We ran r²SCAN on ZrTi3B8 (P6/mmm) and found that its electrical resistivity due to phonon scattering at 300 K in the direction of highest conductivity, calculated with r²SCAN is 5.92 micro-ohm cm, its r2SCAN electrical resistivity anisotropy ratio (max/min) is 1.50, its electrical resistivity due to phonon scattering at 77 K, calculated with Ziman's formula and the r2SCAN functional is 0.22 micro-ohm cm, its temperature coefficient of resistivity (TCR) due to electron-phonon scattering at 300 K, calculated with r2SCAN is 0.543 % per K, its Drude momentum relaxation time at T = 300 K calculated with r²SCAN is 49.8 fs and its unscreened plasma frequency ω$_p$ from the r²SCAN functional is 3.84 eV.

When Ni$_3$IrZn$_4$ (P4/mmm, No. 123) is calculated with r²SCAN, the electrical resistivity due to phonon scattering at 300 K in the direction of highest conductivity, calculated with r²SCAN is 8.72 micro-ohm cm, the r2SCAN electrical resistivity anisotropy ratio (max/min) is 1.30, the electrical resistivity due to phonon scattering at 77 K, calculated with Ziman's formula and the r2SCAN functional is 1.70 micro-ohm cm, the temperature coefficient of resistivity (TCR) due to electron-phonon scattering at 300 K, calculated with r2SCAN is 0.354 % per K, the Drude transport lifetime τ$_{tr}$ at T = 300 K is 22.0 fs and the unscreened plasma frequency ω$_p$ from the r²SCAN functional is 4.85 eV.